First-principles data

α-NiS [P6$_{3}$/mmc], start: r²SCAN
functional: DFT (r2SCAN)
r²SCAN bandgap before the G₀W₀ correction: 0.73 eV

wurtzite CdTe [P63mc]
functional: derived from DFT (r2SCAN)
r²SCAN bandgap before the G₀W₀ correction: 1.27 eV